Computed values

mBEEF predicts that MgHf₂Au₃ (P4/mmm) has an E_form of -0.6 eV per atom.